compound & space group & case & method & remark & result \\
\hline
ZnO & - & silver at the zinc position neighboring silicon at the zinc position & HSE06 & - & pairing energy for ($\mathrm{Ag_{Zn}}$–$\mathrm{Si_{Zn}}$)$^{••}$ from $\mathrm{Ag_{Zn}}^{×}$ + $\mathrm{Si_{Zn}}^{••}$ (energy released on pairing) 0.40 eV; pairing energy for ($\mathrm{Ag_{Zn}}$–$\mathrm{Si_{Zn}}$)$^{•}$ from $\mathrm{Ag_{Zn}}$′ + $\mathrm{Si_{Zn}}^{••}$ (energy released on pairing) 1.15 eV \\
GaSb & - & beryllium at the gallium position neighboring zinc at the gallium position & HSE06 & - & pairing energy for Fermi level at the valence band maximum (energy released on pairing) -0.23 eV; pairing energy for Fermi level in the middle of the gap (energy released on pairing) -0.23 eV; pairing energy for Fermi level at the conduction band minimum (energy released on pairing) -0.23 eV; pairing energy for neutral pair from neutral constituents (energy released on pairing) -0.23 eV \\
cuprite Cu$_{2}$O & - & chlorine at the oxygen position neighboring a copper vacancy defect & HSE06 & - & pairing energy for ($\mathrm{Cl_{O}}$–$\mathrm{Vac_{Cu}}$)$^{×}$ from $\mathrm{Cl_{O}}^{•}$ + $\mathrm{Vac_{Cu}}$′ (energy released on pairing) 1.99 eV; pairing energy for ($\mathrm{Cl_{O}}$–$\mathrm{Vac_{Cu}}$)′ from $\mathrm{Cl_{O}}^{×}$ + $\mathrm{Vac_{Cu}}$′ (energy released on pairing) 1.47 eV \\
rutile SnO$_{2}$ & - & aluminum at the tin position neighboring tantalum at the tin position & PBE0 & - & pairing energy for ($\mathrm{Al_{Sn}}$–$\mathrm{Ta_{Sn}}$)$^{•}$ from $\mathrm{Al_{Sn}}^{×}$ + $\mathrm{Ta_{Sn}}^{•}$ (energy released on pairing) 0.13 eV; pairing energy for ($\mathrm{Al_{Sn}}$–$\mathrm{Ta_{Sn}}$)$^{×}$ from $\mathrm{Al_{Sn}}$′ + $\mathrm{Ta_{Sn}}^{•}$ (energy released on pairing) 0.50 eV \\
alpha-Al2O3 & R-3c & Ca on Al's site next to N on O's site & HSE06 & Ca_Al–N_O(+5) may not be converged & pairing energy for ($\mathrm{Ca_{Al}}$–$\mathrm{N_{O}}$)$^{•••••}$ from $\mathrm{Ca_{Al}}^{••}$ + $\mathrm{N_{O}}^{•••}$ (energy released on pairing) 2.16 eV \\
cubic In$_{2}$O$_{3}$ & - & hafnium at the indium position neighboring zinc at the indium position & HSE06 & the host may rearrange around Zn_In(+1) & pairing energy for Fermi level at the host's own trapped hole's level (energy released on pairing) -0.35 eV \\
Si & - & gold-vacancy complex & r2SCAN & - & pairing energy for ($\mathrm{Au_{Si}}$–$\mathrm{Vac_{Si}}$)′ from $\mathrm{Au_{Si}}$′ + $\mathrm{Vac_{Si}}^{×}$ (energy released on pairing) 3.66 eV \\
β-Ga$_{2}$O$_{3}$ & C2/m & hafnium at the gallium position neighboring tin at the gallium position & r2SCAN & - & pairing energy for ($\mathrm{Hf_{Ga}}$–$\mathrm{Sn_{Ga}}$)$^{••}$ from $\mathrm{Hf_{Ga}}^{•}$ + $\mathrm{Sn_{Ga}}^{•}$ (energy released on pairing) -0.42 eV \\